According to HSE06+SOC, electrons in Cs3GeF7 (space group #127) has a Seebeck coefficient at 900 K (doping 1e+18 per cm³) of -552 μV/K, a Seebeck coefficient at 900 K (doping 1e+19 per cm³) of -355 μV/K and a Seebeck coefficient at 900 K (doping 1e+20 per cm³) of -170 μV/K.

According to r2SCAN+SOC, electrons in Wadsley–Roth Nb9O25P (space group #82) has a Seebeck coefficient at 900 K (doping 1e+18 per cm³) of -762 μV/K, a Seebeck coefficient at 900 K (doping 1e+19 per cm³) of -564 μV/K, a Seebeck coefficient at 900 K (doping 1e+20 per cm³) of -366 μV/K and a Seebeck coefficient at 900 K (doping 1e+21 per cm³) of -172 μV/K.

At the r2SCAN+SOC level, electrons in BiInNi2Zr2 (space group #122) (remark: The undoped crystal's own electrons and holes change the coefficient by 10 μV/K or more up to 10¹⁹ per cm³ at 600 K and up to 10²⁰ at 900 K, and the second set's often at heavier doping and lower temperature too. Those values hang on the gap, and on giving electrons and holes the same relaxation time. HSE06 gives these bands a gap of 0.50 eV) shows a Seebeck coefficient at 900 K (doping 1e+18 per cm³) of -170 μV/K, a Seebeck coefficient at 900 K (doping 1e+19 per cm³) of -242 μV/K, a Seebeck coefficient at 900 K (doping 1e+20 per cm³) of -297 μV/K and a Seebeck coefficient at 900 K (doping 1e+21 per cm³) of -131 μV/K.

According to r2SCAN+SOC, electrons in MoO3 (space group #33) has a Seebeck coefficient at 900 K (doping 1e+18 per cm³) of -735 μV/K, a Seebeck coefficient at 900 K (doping 1e+19 per cm³) of -537 μV/K, a Seebeck coefficient at 900 K (doping 1e+20 per cm³) of -340 μV/K and a Seebeck coefficient at 900 K (doping 1e+21 per cm³) of -151 μV/K.

At the r2SCAN+SOC level, electrons in Ba3GeO4 (space group #31) shows a Seebeck coefficient at 900 K (doping 1e+18 per cm³) of -762 μV/K, a Seebeck coefficient at 900 K (doping 1e+19 per cm³) of -564 μV/K, a Seebeck coefficient at 900 K (doping 1e+20 per cm³) of -368 μV/K and a Seebeck coefficient at 900 K (doping 1e+21 per cm³) of -183 μV/K.

According to r2SCAN+SOC, electrons in La3SbO7 (space group #63) has a Seebeck coefficient at 900 K (doping 1e+18 per cm³) of -583 μV/K, a Seebeck coefficient at 900 K (doping 1e+19 per cm³) of -385 μV/K, a Seebeck coefficient at 900 K (doping 1e+20 per cm³) of -198 μV/K and a Seebeck coefficient at 900 K (doping 1e+21 per cm³) of -60 μV/K.

At the HSE06+SOC level, electrons in KSbP2S6 (space group #4) shows a Seebeck coefficient at 900 K (doping 1e+18 per cm³) of -734 μV/K, a Seebeck coefficient at 900 K (doping 1e+19 per cm³) of -536 μV/K, a Seebeck coefficient at 900 K (doping 1e+20 per cm³) of -337 μV/K and a Seebeck coefficient at 900 K (doping 1e+21 per cm³) of -136 μV/K.

According to r2SCAN+SOC, electrons in Sb2Te5 (space group #12) (remark: The undoped crystal's own electrons and holes change the coefficient by 10 μV/K or more up to 10¹⁹ per cm³ at 600 K and up to 10¹⁹ at 900 K, and the second set's often at heavier doping and lower temperature too. Those values hang on the gap, and on giving electrons and holes the same relaxation time. r2SCAN usually makes a gap too narrow. HSE06 gives these bands a gap of 0.49 eV) has a Seebeck coefficient at 900 K (doping 1e+18 per cm³) of -114 μV/K, a Seebeck coefficient at 900 K (doping 1e+19 per cm³) of -210 μV/K and a Seebeck coefficient at 900 K (doping 1e+20 per cm³) of -190 μV/K.

At the r2SCAN+SOC level, holes in AgLa3SiS7 (space group #173) shows a Seebeck coefficient at 900 K (doping 1e+18 per cm³) of 759 μV/K, a Seebeck coefficient at 900 K (doping 1e+19 per cm³) of 561 μV/K, a Seebeck coefficient at 900 K (doping 1e+20 per cm³) of 363 μV/K and a Seebeck coefficient at 900 K (doping 1e+21 per cm³) of 171 μV/K.

According to HSE06+SOC, holes in triclinic CaGe2O5 has a Seebeck coefficient at 900 K (doping 1e+18 per cm³) of 808 μV/K, a Seebeck coefficient at 900 K (doping 1e+19 per cm³) of 610 μV/K, a Seebeck coefficient at 900 K (doping 1e+20 per cm³) of 411 μV/K and a Seebeck coefficient at 900 K (doping 1e+21 per cm³) of 212 μV/K.

According to r2SCAN+SOC, holes in Sb2Se3 (space group #12) (remark: The undoped crystal's own electrons and holes change the coefficient by 10 μV/K or more up to 10¹⁸ per cm³ at 600 K and up to 10¹⁹ at 900 K, and the second set's often at heavier doping and lower temperature too. Those values, of which some even have their sign reversed, hang on the gap, and on giving electrons and holes the same relaxation time. r2SCAN usually makes a gap too narrow. HSE06 gives these bands a gap of 0.75 eV) has a Seebeck coefficient at 900 K (doping 1e+18 per cm³) of -153 μV/K, a Seebeck coefficient at 900 K (doping 1e+19 per cm³) of 229 μV/K, a Seebeck coefficient at 900 K (doping 1e+20 per cm³) of 317 μV/K and a Seebeck coefficient at 900 K (doping 1e+21 per cm³) of 148 μV/K.

At the r2SCAN+SOC level, holes in Sb16Se21S3 (space group #2) (remark: The undoped crystal's own electrons and holes change the coefficient by 10 μV/K or more up to 10¹⁸ per cm³ at 900 K, and the second set's often at heavier doping and lower temperature too. Those values hang on the gap, and on giving electrons and holes the same relaxation time. r2SCAN usually makes a gap too narrow) shows a Seebeck coefficient at 900 K (doping 1e+18 per cm³) of 400 μV/K, a Seebeck coefficient at 900 K (doping 1e+19 per cm³) of 486 μV/K, a Seebeck coefficient at 900 K (doping 1e+20 per cm³) of 292 μV/K and a Seebeck coefficient at 900 K (doping 1e+21 per cm³) of 107 μV/K.